DFT results

[r²SCAN+U] SnMoO4 (space group Pmn21) (remark: the magnetic order is undecided): largest atomic moment = 1.17 μB, magnetisation = 0.33 T, lead of parallel spins over the best other order = 0.0 meV per magnetic atom
[r2SCAN meta-GGA] Al2SbAs (space group P-3m1), 2/2 SL: density = 5.026 g/cm³, mean distance to the nearest neighbour = 2.709 Å, lattice constant a = 3.838 Å, lattice constant c = 12.98 Å, mean distance from As to its 6 nearest neighbours = 2.656 Å, mean distance from Sb to its 6 nearest neighbours = 2.843 Å
[r²SCAN with HSE06 band edges] TiCu/AlP (001) stack (remark: this method failed its lab check): electron barrier = 0.66 eV, hole barrier = 1.60 eV
[r2SCAN meta-GGA] In3GaAs4 (space group Pmm2): highest zone-centre vibration of the computed cell = 244.7 cm⁻¹
[r2SCAN meta-GGA] Mg2Cu3Ge (space group R-3m): elastic constant (C11) = 193 GPa, elastic constant (C12) = 56.0 GPa, elastic constant (C13) = 54.1 GPa, elastic constant (C33) = 201 GPa, elastic constant (C44) = 56.5 GPa, elastic constant (C14) = 9.7 GPa
[r²SCAN+rVV10] Zn2GaO2N (space group P6_3mc), (21-30)-oriented surface: surface energy = 1.68 J/m²
[r2SCAN meta-GGA] Ti6GaSn (space group Amm2): nearest neighbours (Ti–Ti) = 2.77 Å, nearest neighbours (Ti–Ga) = 2.82 Å, nearest neighbours (Ti–Sn) = 2.84 Å
[HSE06 hybrid DFT] zinc-blende GaN (space group F-43m), -3% biaxial strain in the (110) plane, other dimensions held: calculated band gap = 3.35 eV [observed: unstrained GaN (zincblende, F-43m): band gap = 3.23 eV (direct, modulated photoreflectance)]